Computed values

Q: What does r2SCAN meta-GGA give for Au₈Al₂Ge [C2/m]?
A: The unscreened plasma energy of free electrons is 5.36 eV, the least unscreened plasma energy over polarisations is 5.01 eV, the plasmonic quality −ε1/ε2 at 633 nm is 0.98, the sunlight absorbed by an opaque piece is 25 %, the daylight through a 10 nm film is 21 % and the width of hyperbolic range is 0.00 eV.

Q: What does HSE06 hybrid DFT give for MnH₂I₂ [C2/m]?
A: The sizes of the largest moments within atomic spheres (Mn) is 4.63 μB.

Task: estimate the r2SCAN+rVV10 result for a tetragonal MoO₂(001)/Li₂S(111) stack (remark: this method failed a lab check: work of separation).
Answer: work of separation 1.34 J/m²

Q: What does r2SCAN+rVV10 give for CsK₃S₂ [P-4m2]?
A: The hole mass (in the ab plane) is 3.7 m_e and the hole mass (along c) is 1.8 m_e.

Q: What does r2SCAN meta-GGA give for Zr₆TiPd [I4/mmm]?
A: The states at the Fermi level per eV per atom of its element (Zr 4d) is 0.92, the states at the Fermi level per eV per atom of its element (Ti 3d) is 0.65 and the states at the Fermi level per eV per atom of its element (Pd 4d) is 0.23.

Task: estimate the r2SCAN meta-GGA result for PdAuTeO₆ [C2/c] (at 300 K).
Answer: lattice thermal conductivity within one 100 nm grain (a) 8.1 W/(m K), lattice thermal conductivity within one 100 nm grain (b) 8.0 W/(m K) and lattice thermal conductivity within one 100 nm grain (c) 3.5 W/(m K)

Q: What does GFN1-xTB (tight binding) give for Pb₃CdSe₄ [I4/mmm] (remark: without LO-TO splitting)?
A: The highest zone-center phonon is 174 cm-1.

Task: estimate the DFT-LDA result for Sc₈Co₇Rh (2 1 1) [Pm-3m] (no spin).
Answer: surface energy 2.21 J/m2

Task: estimate the PBEsol+DMFT result for Co₃PtAl₄ [Im-3m].
Answer: largest lasting moment of a d shell in the paramagnet 0.358 μB, largest instantaneous moment of a d shell 1.359 μB and mass enhancement of the quasiparticles 1.688

Task: estimate the HSE06 + SOC result for the Ge₀.₇₈₁₂₅Si₀.₂₁₈₇₅/Sn₀.₁₂₅Si₀.₈₇₅ heterojunction, (110) orientation, at the in-plane lattice constant of Si₀.₂₅Ge₀.₇₅.
Answer: electron barrier from the first layer into the second -0.374 eV, hole barrier from the first layer into the second 0.282 eV, theoretical first layer's gap 0.937 eV and theoretical second layer's gap 0.845 eV

Task: estimate the r2SCAN+rVV10 result for C₂₁H₂₈N₂O₆ [P1].
Answer: formation energy -0.24 eV/atom

Task: estimate the r2SCAN+rVV10 result for the TaFeSe₃ homobilayer.
Answer: normal stiffness 55.6 GPa/nm, shear stiffness 20.1 GPa/nm and gap between the layers' outermost nuclei 2.17 Å

Task: estimate the r2SCAN with HSE06 band edges result for a missing antimony atom in beta-SbO₂ (site 4e at 0 0.21 0.25, in the growth that favours it most).
Answer: formation energy with Fermi level at valence band top (charge -2) 6.12 eV and formation energy with Fermi level at valence band top (charge -3) 7.57 eV

Q: What does r2SCAN+rVV10 with HSE06 band edges give for PbI₂(0001) [4H polytype]/BaTe₃(100), lattice match 2?
A: The valence offset (film less substrate) is -0.925 eV and the conduction offset (film less substrate) is -0.109 eV.

Task: estimate the HSE06 hybrid DFT result for Ta₂Mo₂O₁₁ [R-3m].
Answer: electronic permittivity 3.91, refractive index 1.98, birefringence 0.123, reflectance below the gap 0.108 and electronic polarisability 26.9 Å³ per formula unit

Q: What does r2SCAN with HSE06 band edges give for a missing gallium atom in SrGa₁₂O₁₉ magnetoplumbite (site 2a at 0 0 0) (remark: further charges may be stable; By its imaginary polar vibration the perfect crystal would distort at 0 K, and these numbers are for the undistorted form)?
A: The zero phonon line (electron capture at charge -2) is 2.43 eV, the relaxation energy (electron capture at charge -2) is 1.04 eV, the mean phonon energy (electron capture at charge -2) is 59 meV, the lower bound on the Huang Rhys factor (electron capture at charge -2) is 17.5, the classical barrier to nonradiative capture (electron capture at charge -2) is 0.47 eV and the emission peak if radiative (electron capture at charge -2) is 1.40 eV.